We ran PBEsol on Ni3Cu2 in #139 and found that its volume of the unit cell is 107.0 Å³, its number of formula units Z is 2 and its volume per atom is 10.70 Å³.

We ran PBE on CdSiNSb in #156 and found that its cell volume V is 87.04 Å³ and its number of atoms in the cell is 4.

When Mn3Pt5 in #10 is calculated with SevenNet-0 (machine-learned potential), the cell volume V is 121.1 Å³ and the number of atoms in the cell is 8.

We ran MEAM (force field) on CoFe6Ni7 in #123 and found that its unit cell volume is 160.2 Å³, its number of atoms in the cell is 14 and its volume per atom is 11.44 Å³.

We ran HSE06 on Rb4I3BrF4 in #38 and found that its unit cell volume is 733.7 Å³ and its number of formula units Z is 2.

We ran PET-OMAD-S+D3(BJ) (machine-learned potential) on Mg2CdZnS4 in #38 and found that its conventional cell volume is 345.0 Å³, its number of formula units Z is 2 and its volume per atom is 21.57 Å³.

We ran r2SCAN+rVV10 on ScGeSe3 in #148 and found that its volume of the unit cell (hexagonal axes, 30 atoms) is 744.9 Å³ and its volume per atom is 24.83 Å³.

We ran MACE-MPA-0+D3(BJ) (machine-learned potential) on In3AlGa2Se6 in #8 (remark: doubtful: it relaxed to a cell whose proportions differ from the given one's by over 8%) and found that its conventional cell volume (Z = 2) is 612.8 Å³ and its volume per atom is 25.53 Å³.

When Pb3Sn2Se5 in R-3m is calculated with PBEsol, the conventional cell volume (hexagonal axes, Z = 3) is 826.4 Å³ and the volume per atom is 27.55 Å³.

When Sr2CaSnTe4 in #10 is calculated with PBEsol, the cell volume V is 270.4 Å³ and the number of formula units Z is 1.

When Zn3InAlSe6 in #146 is calculated with PET-OMat-S (machine-learned potential), the unit-cell volume (hexagonal axes, 33 atoms) is 846.3 Å³ and the volume per atom is 25.64 Å³.

When Hf6Ga2C in P4/mmm is calculated with BEEF-vdW, the cell volume is 169.6 Å³ and the number of formula units Z is 1.

When trigallium heptachloride in #33 is calculated with r2SCAN+rVV10, the volume of the conventional unit cell (Z = 4) is 1055 Å³ and the volume per atom is 26.38 Å³.

When Na2AgP in Cmcm is calculated with LDA, the volume of the conventional unit cell (Z = 4) is 323.1 Å³ and the volume per atom is 20.19 Å³.

When FeCo3Pt2Ni6 in #71 is calculated with PBEsol, the cell volume (24 atoms) is 272.5 Å³.

When Ti2Mo2C3 in #160 is calculated with r²SCAN, the unit cell volume (hexagonal axes, 21 atoms) is 239.2 Å³.